Q: What does r2SCAN give for As<sub>4</sub>AuO<sub>32</sub>Pr<sub>7</sub>V<sub>4</sub> (No. 121)?
A: The ΔE<sub>f</sub> is -2.64 eV atom⁻¹.

Task: estimate the r2SCAN result for Pt<sub>2</sub>Zn<sub>3</sub> (No. 43).
Answer: DOS at E<sub>F</sub> with SOC 0.28 per eV per atom and binding energy per atom relative to free atoms (SOC included) 3.41 eV atom⁻¹

Q: What does r²SCAN with spin–orbit coupling give for monoclinic Bi2FInS4 (C2/m)?
A: The intrinsic Seebeck coefficient along the direction of highest electrical conductivity at 900 K is -291 uV/K, the S (undoped, second-best conducting axis, 900 K) is -96 uV/K and the intrinsic Seebeck coefficient along the least conductive principal axis at 900 K is 54 uV/K.

Task: estimate the r2SCAN result for Pu2TcAu (P4/mmm).
Answer: ρλ along the worst axis 18.3 ×10⁻¹⁶ Ω m² and spin polarization P of the electric current -27 %

Task: estimate the vdW-DF-cx result for In<sub>2</sub>N<sub>6</sub>Sc<sub>3</sub>Y (No. 38) (-2.4% biaxial strain in the (001) plane).
Answer: calculated E<sub>gap</sub> 0.74 eV

Q: What does r²SCAN+U give for Bi<sub>2</sub>Cu<sub>9</sub>O<sub>36</sub>Ti<sub>12</sub> (No. 147)?
A: The ΔE<sub>f</sub> is -2.37 eV atom⁻¹.

Task: estimate the r2SCAN result for the (110) face of ordered Hf<sub>0.5</sub>Zr<sub>0.5</sub>O<sub>2</sub> (No. 141) (5.3 Å film).
Answer: calculated smallest valence-to-conduction band gap at the same k-point 2.617 eV

Q: What does r²SCAN+U give for MnO<sub>8</sub>TaV<sub>2</sub> (No. 65)?
A: The magnetization M is 0.50 μB/atom.